Crystal; Symmetry; Functional; Remark; Result
Rb2KCrI6; R-3, #148; r2SCAN+U+rVV10; -; magnetic moment 3.0 μB/formula unit
Li3Sc(BO3)2; P21/c, #14; DFT (r2SCAN); -; net magnetic moment 0.00 μB per formula unit
Mn5Ni6Al; Immm, #71; TM; another spin order may be lower; magnetic moment 21.99 μB per formula unit
chalcopyrite copper iron sulfide; -; rev-vdW-DF2; in its own antiferromagnetic order; magnetic moment per formula unit 0.00 μB
CrMoN2; R-3m, #166; DFT (r2SCAN); not the ground state; magnetic moment 2.79 μB/formula unit
Ba2LaIn4B4N4; P-6m2, #187; DFT (PBEsol); -; net moment 0.00 μB/formula unit
Fe2MoAl; Fm-3m; DFT (r2SCAN); -; total magnetic moment 0.00 μB/formula unit
Ra4SnSiS8; Pmc21, #26; r2SCAN+rVV10; -; total magnetic moment 0.00 μB per formula unit
LuAg8Zn16Ga7S32; I-42m, #121; r2SCANh; -; magnetic moment 0.00 μB per formula unit
ScBO; R-3m, #166; r2SCAN+rVV10; -; net moment 0.00 μB/formula unit
BaHgO2; P63/mmc, #194; r2SCAN+rVV10; -; magnetic moment 0.00 μB/formula unit
NaAlS2; C2; r2SCANh; -; total spin moment 0.00 μB/formula unit